Simulation summary

Task: estimate the a learned potential, quasi-harmonic to first order, at constant pressure, on a structure that the potential relaxed and DFT didn't result for Pd₃Cd₄Ga [I4/mcm].
Answer: heat capacity at constant pressure at 300 K by a learned potential 199.2 J/(mol K)

Task: estimate the PBEsol, quasi-harmonic to first order, at constant pressure, with the electrons' part, if any result for BaAl₄ [I4/mmm].
Answer: Cp at room temperature (PBEsol) 118.0 J/(mol K)